Simulation summary

With r²SCAN, we obtain for tetragonal GaPtO4 in I4_1md a cell volume of 250.8 Å³, a number of atoms in the cell of 24 and a volume per atom of 10.45 Å³. Calculations on W4Pd5Pt3 in C2 with r²SCAN yield a cell volume (24 atoms) of 360.5 Å³ and a volume per atom of 15.02 Å³. Calculations on tetragonal FeYSi in P4/nmm with r²SCAN yield a cell volume of 110.3 Å³ and a number of atoms in the cell of 6. Calculations on rhombohedral Pb3Ge4S3Se4 in R3m with BLYP yield a cell volume (hexagonal axes) of 1174 Å³, a number of atoms in the cell of 42 and a volume per atom of 27.96 Å³. With r²SCAN, we obtain for MgHg2TeO6 in C2/m a cell volume of 238.8 Å³, a number of atoms in the cell of 20 and a volume per atom of 11.94 Å³. Calculations on orthorhombic ordered Sn0.25Si0.75 in Pmma with PET-OMAD-S (machine-learned potential) yield a cell volume (8 atoms) of 183.4 Å³. With optB88-vdW, we obtain for GeBiSbTe4 in R3m a cell volume (hexagonal axes, Z = 3) of 714.2 Å³ and a volume per atom of 34.01 Å³. Calculations on orthorhombic Cd5S4Se in Imm2 with Stillinger-Weber (force field) yield a cell volume of 507.7 Å³, a number of formula units Z of 2 and a volume per atom of 25.38 Å³.